Computed values

compound & symmetry & method & result \\
\hline
SrAl2O4 (strontium aluminate) & Fd-3m & HSE06 & volume of the unit cell (Z = 8) 645.7 Å³; volume per atom 11.53 Å³ \\
vacancy-ordered double perovskite cesium hexachlorotungstate(IV) & Fm-3m & r²SCAN+rVV10 & volume of the unit cell 1055 Å³; number of formula units Z 4; volume per atom 29.31 Å³ \\
TaAu8 & I4/mmm & r²SCAN & volume of the unit cell 320.0 Å³; number of atoms in the cell 18 \\
La4ThP3S2 & I4/mmm & PBEsol & volume of the unit cell 505.6 Å³; number of atoms in the cell 20; volume per atom 25.28 Å³ \\
Pb2VO2(SeO3)2Cl & P2_1 & r²SCAN & volume of the unit cell 444.4 Å³; number of formula units Z 2 \\
Hf2MnCo5B2 & P4/mbm & r²SCAN & volume of the unit cell 226.4 Å³; number of formula units Z 2 \\
ScTiGa & P4/nmm & PBEsol & volume of the unit cell (6 atoms) 110.8 Å³ \\
AsF3 (arsenic(III) fluoride) & Fm-3m & BLYP+D3 & volume of the unit cell 170.8 Å³; number of formula units Z 4 \\
Ta3NbMn2 & P4/mmm & PBEsol & volume of the unit cell 90.83 Å³; number of formula units Z 1 \\
LaZn3Si2 & P6/mmm & PET-MAD-S 1.6 (machine-learned potential) & volume of the unit cell 108.7 Å³; number of atoms in the cell 6 \\
Ra3BaSrO(O2)4 & P4/nmm & r²SCAN & volume of the unit cell 497.0 Å³; number of formula units Z 2; volume per atom 17.75 Å³ \\
CdTiCl6 & C2 & LDA & volume of the unit cell (16 atoms) 375.7 Å³ \\